Computed values

Task: estimate the r²SCAN+rVV10 result for Rb$_{2}$Ni$_{3}$As$_{4}$ [Fmmm].
Answer: volume of the conventional unit cell (Z = 4) 885.2 Å³

Task: estimate the DFT-PBEsol result for MgAl2S2Se2 [I41md].
Answer: volume of the conventional unit cell (Z = 4) 569.5 Å³

Task: estimate the DFT (r2SCAN) result for Cr$_{2}$TaHfC$_{4}$ [P2/m] (remark: not the ground state).
Answer: volume of the conventional unit cell (8 atoms) 83.46 Å³

Q: What does DFT (r2SCAN) give for ZnGe3C2 [P3m1]?
A: The volume of the conventional unit cell (6 atoms) is 92.78 Å³.

Q: What does DFT-PBEsol give for BaCaCu$_{2}$Zn$_{2}$ [P$\bar{3}$m1]?
A: The volume of the conventional unit cell is 133.0 Å³ and the number of formula units Z is 1.

Task: estimate the PET-OMat-S (machine-learned potential) result for rock-salt BaO [Fm$\bar{3}$m].
Answer: volume of the conventional unit cell (Z = 4) 176.6 Å³

Task: estimate the DFT (LDA) result for La$_{2}$Sc$_{2}$InN$_{5}$ [C2/m].
Answer: volume of the conventional unit cell (Z = 2) 277.3 Å³

Q: What does DFT-PBEsol give for CoPtCu$_{6}$ [P$\bar{6}$m2]?
A: The volume of the conventional unit cell is 94.64 Å³ and the number of formula units Z is 1.

Task: estimate the DFT-PBEsol result for ZrSeS [P3m1].
Answer: volume of the conventional unit cell (3 atoms) 70.59 Å³

Task: estimate the DFT-PBEsol result for Al$_{5}$N$_{3}$O$_{3}$ [Pmm2].
Answer: volume of the conventional unit cell 124.8 Å³, number of formula units Z 1 and volume per atom 11.35 Å³

Q: What does PET-OMAD-S (machine-learned potential) give for BaSi$_{2}$ [P4$_{3}$32]?
A: The volume of the conventional unit cell (12 atoms) is 297.4 Å³.

Q: What does r²SCAN+D4 give for orthorhombic SiSe$_{2}$?
A: The volume of the conventional unit cell is 341.3 Å³ and the number of atoms in the cell is 12.